DFT results

Formula, Space group, System, Method, Remark, Result
CsTlCo₂Br₈, No. 2, -, r²SCAN+U+rVV10, -, computed min. direct gap 1.07 eV; computed band gap in the presence of spin-orbit coupling 1.00 eV
LaInO₃(101̄1) slab, No. 194, "a half-occupied layer of La termination above 2 O, from the bulk band edges", HSE06 hybrid DFT, -, surface ionisation energy 5.52 eV
GaAlTe₃, No. 9, "gallium-on-aluminum antisite, growth conditions most conducive to defect formation", r²SCAN+rVV10 with HSE06 band edges, -, formation energy for EF in the middle of the band gap -0.01 eV
CrCo5Ir6, Immm, -, r2SCAN meta-GGA, -, saturation magnetic polarisation Js 0.81 T; spin polarisation at the Fermi level -26 %
PbMn4S8, R-3m, -, r2SCAN meta-GGA, -, total spin moment M_spin with spin–orbit coupling (SOC) 13.97 μB per formula unit
K₅NaHg₃PbSn₂, No. 38, -, r²SCAN+rVV10, -, mean atomic volume 35.4 Å³ per atom
Mg₄La₄Li₃CdIn₄, No. 215, -, r²SCAN+SOC, -, mean atomic volume 25.5 Å³ per atom
Dy₂NiAs₂, No. 194, -, r²SCAN with spin–orbit coupling, "The undoped crystal's own electrons and holes change the coefficient by 10 μV/K or more up to 10²¹ per cm³ at 300 K, up to 10²¹ at 600 K and up to 10²¹ at 900 K, and the second set's often at heavier doping and lower temperature too. Those values, of which some even have their sign reversed, hang on the overlap, and on giving electrons and holes the same relaxation time. r2SCAN can close a real gap. In the DFT code and without spin-orbit coupling, HSE06 gives these bands no gap", Seebeck coefficient S of the undoped material at room temperature -8 uV/K; Seebeck coefficient S of the undoped material at 600 K -17 uV/K; Seebeck coefficient S of the undoped material at 900 K -24 uV/K
melt-quenched amorphous In₀.₅₄Zn₀.₂₉Al₀.₁₁Ga₀.₀₆O₁.₃₅, -, -, r2SCAN meta-GGA, a learned potential made the glass, ε(0) 14.555
MgNbRuAl, No. 216, -, r2SCAN meta-GGA, -, nearest-neighbour Mg–Al distance 2.72 Å; nearest-neighbour Mg–Nb distance 2.72 Å; nearest-neighbour Nb–Ru distance 2.72 Å
periclase (MgO), -, carbon-on-magnesium substitution, DD-RSH-CAM, further charges may be stable, ZPL energy for hole capture by the +1 charge state 4.54 eV; relaxation energy for hole capture in charge state +1 2.41 eV; peak emission energy Eem for hole capture at charge +1 (if radiative) 2.13 eV; emission linewidth at room temperature for hole capture by the +1 charge state 1.17 eV
KZnIn₆, No. 123, -, r2SCAN meta-GGA, -, L* 85; CIELAB red-green coordinate a* 1; CIELAB b* 0.00; C*ab 1
Ca2EuSbO6, Pc, -, r2SCAN meta-GGA, -, nearest-neighbour Sb–O distance 1.98 Å; nearest-neighbour Ca–O distance 2.25 Å; nearest-neighbour Eu–O distance 2.31 Å
ordered W₀.₇₅Mo₀.₂₅STe, No. 156, -, r²SCAN+D3(BJ), -, mean atomic volume 21.4 Å³ per atom
TaPt₆Al, No. 123, -, HSE06 hybrid DFT, -, mean atomic volume 15.1 Å³ per atom
HfFe6Ga6, Immm, -, r²SCAN with spin–orbit coupling, -, spin magnetization 0.90 T
CsDyS₂, No. 166, -, HSE06 hybrid DFT, 4f levels left out, computed min. direct gap 3.62 eV
SrAg₂Ga₂, No. 139, -, r2SCAN meta-GGA, -, electric field gradient Vzz at Sr 2.58 ×10²¹ V/m²; asymmetry parameter of the electric field gradient at Sr 0.00; magnitude of CQ(Sr) 19.1 MHz; frequency of the uppermost Sr NQR line 3.18 MHz; electric field gradient Vzz at Ag -0.56 ×10²¹ V/m²; asymmetry parameter of the electric field gradient at Ag 0.00
Ga(IO3)3, P63, "Sn on Ga's site, in equilibrium with the phases into which the crystal would decompose", r²SCAN with HSE06 band edges, further charges may be stable, formation energy for EF in the middle of the band gap 1.09 eV
V₅Sn, No. 65, -, DFT-LDA, -, DOS near EF (about ±0.2 eV) 0.965 states/eV per atom
Tm₃Pt₂Ga₉, No. 71, -, r2SCAN meta-GGA, -, C44 74.7 GPa; C55 82.7 GPa; C66 35.6 GPa
C₁₄H₁₆N₂O₂, No. 15, -, r²SCAN+rVV10, -, occupation n_2p per N atom 4.1; band center ε_2p − E_VBM of occupied N states -5.72 eV
I-42d CuAlSe2(110) on I-42d MgSiAs2(110), -, -, HSE06 hybrid DFT, this method missed its lab check, hole barrier from CuAlSe₂ into MgSiAs₂ -0.14 eV; electron barrier from MgSiAs₂ into CuAlSe₂ 0.41 eV
CsRb₂F₃, No. 71, -, HSE06 hybrid DFT, -, computed VBM–CBM gap 7.31 eV